Simulation summary

## LiCuTe (space group P4/nmm, tetragonal)
HSE06 results
total spin moment: 0.00 μB per formula unit

## GaVS2Se2 (space group Pm, monoclinic)
PBEsol results
total spin moment: 0.25 μB/formula unit

## Tm3ScS6 (space group C2/m, monoclinic)
r²SCAN results
remark: 4f moments left out
total magnetic moment: 0.00 μB/formula unit

## Cu2FeAlO5 (space group Pna21)
r2SCAN+U results
total magnetic moment: 3.00 μB per formula unit

## LiBa3TeF5 (space group P4/nmm, tetragonal)
r²SCAN results
net moment: 0.00 μB/formula unit

## CaZn7Sn8As16 (space group I-4, tetragonal)
r²SCAN results
magnetic moment: 0.00 μB per formula unit

## Nb2Cr2C3 (space group P4/mmm, tetragonal)
r²SCAN results
net moment per formula unit: 0.00 μB

## Li5SCl3 (space group P3m1, trigonal)
r2SCAN+rVV10 results
magnetic moment per formula unit: 0.00 μB

## CaV3O4 (space group Cmmm)
r2SCAN+U results
net magnetic moment: 0.00 μB per formula unit

## RbCu2VS4 (space group Ama2, orthorhombic)
r2SCAN+rVV10 results
net magnetisation per formula unit: 0.00 Bohr magnetons

## LaMo6Se8 (space group R-3)
r2SCAN+rVV10 results
net magnetic moment: 0.00 μB/formula unit

## VS3 (space group P-1, triclinic)
r2SCAN+rVV10 results
magnetic moment per formula unit: 0.00 μB

## Ag2CrGeO5 (space group P4/nmm, tetragonal)
r²SCAN results
remark: another spin order may be lower
total magnetic moment: 2.00 μB/formula unit

## ScHf2V (space group Pmm2, orthorhombic)
PBE results
remark: another spin order may be lower
total spin moment: 0.96 μB per formula unit

## K7Au6 (space group I4/mmm)
PBE results
magnetic moment: 0.00 μB/formula unit

## Zr6PdZn (space group Pm-3, cubic)
r²SCAN results
remark: the magnetic order is undecided
total magnetic moment per formula unit: 0.69 μB